Calculations on Be-doped (10^19 cm⁻³) GaAs alloyed with 40% AlAs and grown at 900 °C with an anion share of 0.7 with r2SCAN yield a log₁₀ of the hole density in cm⁻³ of 19.00, an acceptor ionization energy of 0.0352 eV and a thermodynamic supersaturation of -0.734 eV. With r2SCAN+rVV10, we obtain for Mg2Pt3CuBi3 (No. 156) an enthalpy of formation of -0.4 eV per atom. With r2SCAN+D3(BJ), we obtain for CdCl2-type CdBr2 (R-3m) (+3% uniaxial strain along [11-20]) a strain energy of 2.921 meV/atom and a uniaxial stress (+ tensile, − compressive) of 1.146 GPa. Calculations on LiGaSe2 (I-42d) with r2SCAN meta-GGA yield a magnetic moment of 0.0 μB/atom.